## tetragonal AuGaSe₂ (P4̄m2)
PBEsol+D3(BJ) results
volume of the conventional unit cell: 95.19 Å³
number of atoms in the cell: 4

## monoclinic LiAgYCl₅ (C2/c)
r2SCAN+rVV10 results
volume of the conventional unit cell (Z = 4): 796.2 Å³